{"formula": "barium nickel pyrophosphate", "sg": "Pnma, #62", "xc": "r2SCAN+rVV10", "density [g cm⁻³]": 4.20, "decomposition energy (negative if stable) [meV per atom]": 81, "cohesive energy [eV atom⁻¹]": 5.59}
{"formula": "a-GeSiAsSe (atomic ratio Ge:Si:As:Se = 28:24:8:40)", "xc": "r2SCAN+rVV10", "remark": "a learned potential made the glass", "density [g cm⁻³]": 4.155, "elastic modulus (E) [GPa]": 39.460, "mean coordination": 3.123, "bond length averaged over all bonds [angstrom]": 2.405, "energy of formation [eV atom⁻¹]": -0.134}
{"formula": "Na₆Ca₃U₂O₁₂", "sg": "C2, #5", "xc": "DFT (r2SCAN)", "density [g cm⁻³]": 4.72, "decomposition energy (negative if stable) [meV per atom]": 37, "cohesive energy [eV atom⁻¹]": 5.29}
{"formula": "Ac₂BeO₄", "sg": "P2₁/c, #14", "xc": "DFT (r2SCAN)", "density [g cm⁻³]": 9.10, "cohesive energy [eV atom⁻¹]": 6.59}
{"formula": "rutile lead dioxide", "xc": "DFT (r2SCAN)", "density [g cm⁻³]": 9.39, "experiment": "density 9.38 g/cm³ (given as specific gravity)"}
{"formula": "lithium ruthenate", "sg": "C2/m, #12", "xc": "DFT (r2SCAN)", "density [g cm⁻³]": 5.12, "decomposition energy (negative if stable) [meV per atom]": -12, "cohesive energy [eV atom⁻¹]": 4.71, "DOS at EF [per eV per atom]": 0.06}
{"formula": "MgAl₁₀O₁₆", "sg": "R3m, #160", "xc": "DFT (r2SCAN)", "density [g cm⁻³]": 3.64, "decomposition energy (negative if stable) [meV per atom]": 30, "cohesive energy [eV atom⁻¹]": 6.34}
{"formula": "Cu₅O₂(AsO₄)₂", "sg": "P-1, #2", "xc": "r2SCAN+U", "density [g cm⁻³]": 5.13, "decomposition energy (negative if stable) [meV per atom]": 14}
{"formula": "a-GeSiSe (atomic ratio Ge:Si:Se = 14:23:63)", "xc": "r2SCAN+rVV10", "remark": "a learned potential made the glass", "density [g cm⁻³]": 3.58}
{"formula": "a-Ge₁₉.₆Zn₁₅.₇Al₃.₉O₆₀.₈", "xc": "r2SCAN+rVV10", "remark": "a learned potential made the glass", "density [g cm⁻³]": 4.756, "elastic modulus (E) [GPa]": 87.867, "⟨CN_cation⟩": 4.492, "bond length averaged over all bonds [angstrom]": 1.878, "energy of formation [eV atom⁻¹]": -1.842}
{"formula": "Cu₂InAuSn₂", "sg": "P-4m2, #115", "xc": "DFT (r2SCAN)", "density [g cm⁻³]": 9.327, "avg. NN distance rNN [angstrom]": 2.690, "mean interatomic distance between indium and its 4 nearest neighbouring atoms [angstrom]": 2.705, "mean interatomic distance between gold and its 4 nearest neighbouring atoms [angstrom]": 2.683}
{"formula": "CsLiMgS₂", "sg": "I-4m2, #119", "xc": "DFT (r2SCAN)", "density [g cm⁻³]": 3.04, "decomposition energy (negative if stable) [meV per atom]": -37, "cohesive energy [eV atom⁻¹]": 3.58}
{"formula": "CoFe₂S₄", "sg": "Imma, #74", "xc": "DFT (r2SCAN)", "density [g cm⁻³]": 4.33, "decomposition energy (negative if stable) [meV per atom]": 46, "cohesive energy [eV atom⁻¹]": 4.20, "DOS at EF [per eV per atom]": 0.45}
{"formula": "amorphous Ni59Ti25Nb9Zr7", "xc": "DFT (r2SCAN)", "remark": "a learned potential made the glass", "density [g cm⁻³]": 7.568, "energy of formation [eV atom⁻¹]": -0.268}
{"formula": "a-AsSbTe (atomic ratio As:Sb:Te = 7:7:86)", "xc": "r2SCAN+rVV10", "remark": "a learned potential made the glass", "density [g cm⁻³]": 5.77}
{"formula": "TiCo5Bi", "sg": "P63mc", "xc": "DFT (r2SCAN)", "density [g cm⁻³]": 9.51, "decomposition energy (negative if stable) [meV per atom]": 297, "cohesive energy [eV atom⁻¹]": 4.19, "DOS at EF [per eV per atom]": 0.59}
{"formula": "A-lanthana", "xc": "r2SCAN+rVV10", "density [g cm⁻³]": 6.66, "decomposition energy (negative if stable) [meV per atom]": -453, "cohesive energy [eV atom⁻¹]": 7.14, "experiment": "density 6.56 g/cm³, cohesive energy 7.0141 eV per atom (0 K)"}
{"formula": "InSbSe", "sg": "Pnma, #62", "xc": "r2SCAN+rVV10", "density [g cm⁻³]": 5.57, "decomposition energy (negative if stable) [meV per atom]": 14, "cohesive energy [eV atom⁻¹]": 3.14}
{"formula": "a-BaTiO₃", "xc": "r2SCAN+rVV10", "remark": "a learned potential made the glass", "density [g cm⁻³]": 4.64}
{"formula": "C₄H₆AuF₆N₂P", "sg": "Pa-3, #205", "case": "uniaxially strained by -1% along [110]", "xc": "rVV10", "density [g cm⁻³]": 3.087, "avg. NN distance rNN [angstrom]": 1.345, "shortest center-to-vertex distance in the P coordination polyhedron [angstrom]": 1.647, "first-shell P bond distance (max.) [angstrom]": 1.648, "mean transverse normal strain [%]": 0.329}
{"formula": "Ba₆RhPt₂", "sg": "Pnnm, #58", "xc": "DFT (r2SCAN)", "density [g cm⁻³]": 5.62, "decomposition energy (negative if stable) [meV per atom]": 15, "cohesive energy [eV atom⁻¹]": 3.77, "DOS at EF [per eV per atom]": 0.60}
{"formula": "Co₂ZrSn", "sg": "P4/mmm, #123", "xc": "DFT (r2SCAN)", "density [g cm⁻³]": 8.43, "decomposition energy (negative if stable) [meV per atom]": 227, "cohesive energy [eV atom⁻¹]": 4.77, "DOS at EF [per eV per atom]": 0.15, "experiment": "Co2ZrSn (AlCu2Mn type, Fm-3m): density 8.99 g/cm³ (X-ray density)"}
{"formula": "Co₅AsO₈", "sg": "R-3m, #166", "xc": "r2SCAN+U", "density [g cm⁻³]": 5.65, "decomposition energy (negative if stable) [meV per atom]": 27, "DOS at EF [per eV per atom]": 0.18}
{"formula": "Sc₅Pt₄In", "sg": "P4/mmm, #123", "xc": "DFT (r2SCAN)", "density [g cm⁻³]": 9.924, "avg. NN distance rNN [angstrom]": 2.864, "lattice parameter a [angstrom]": 3.329, "unit-cell edge length c [angstrom]": 16.91, "mean In-site bond distance (CN = 8) [angstrom]": 3.106}